At the r²SCAN level, tetragonal CoPtW2 (I4/mmm) shows a magnitude of ms(Co) with SOC of 1.30 Bohr magnetons.
According to r²SCAN, trigonal BaGeO6Re (P312) has a magnitude of ms(Re) with SOC of 0.40 Bohr magnetons.
At the r²SCAN level, CoNi2Ir (Pmm2) shows a magnitude of ms(Co) with SOC of 2.14 Bohr magnetons, a magnitude of ms(Ir) with SOC of 0.74 Bohr magnetons and a total spin magnetic moment with spin-orbit coupling of 4.24 μB per formula unit.
According to r²SCAN, tetragonal Au2CoPd9 (P4/mmm) has a magnitude of ms(Co) with SOC of 2.35 Bohr magnetons and a total spin magnetic moment with spin-orbit coupling of 4.44 μB per formula unit.
According to r²SCAN, tetragonal PdSb4Si2Ti8 (I-42m) has a magnitude of ms(Ti) with SOC of 0.30 Bohr magnetons.
According to r²SCAN, monoclinic IrLi4O6Tc (C2) has a magnitude of ms(Tc) with SOC of 1.21 Bohr magnetons and a total spin magnetic moment with spin-orbit coupling of 2.02 μB per formula unit.
According to r2SCAN+rVV10, monoclinic Cs2Li2PuTe4 (C2/m) has a magnitude of ms(Pu) with SOC of 4.30 Bohr magnetons.
According to r2SCAN+rVV10, K2U2TiTe6 (C2/m) has a magnitude of ms(U) with SOC of 2.29 Bohr magnetons, a magnitude of ms(Ti) with SOC of 1.01 Bohr magnetons and a total spin magnetic moment with spin-orbit coupling of 5.81 μB per formula unit.
According to r²SCAN, monoclinic O6PtSr2Zn (P21/c) has a magnitude of ms(Pt) with SOC of 0.46 Bohr magnetons, a magnitude of ms(O) with SOC of 0.14 Bohr magnetons and a total spin magnetic moment with spin-orbit coupling of 1.56 μB per formula unit.
According to r²SCAN, Ba4CaSn3O12 (Im-3m) has a magnitude of ms(O) with SOC of 0.16 Bohr magnetons and a total spin magnetic moment with spin-orbit coupling of 2.00 μB per formula unit.
According to r²SCAN, monoclinic AuGaV (C2/m) has a magnitude of ms(V) with SOC of 1.79 Bohr magnetons.
At the r2SCAN+rVV10 level, tetragonal AmBr4Fr2 (I4/mmm) shows a magnitude of ms(Am) with SOC of 6.39 Bohr magnetons and a total spin magnetic moment with spin-orbit coupling of 6.86 μB per formula unit.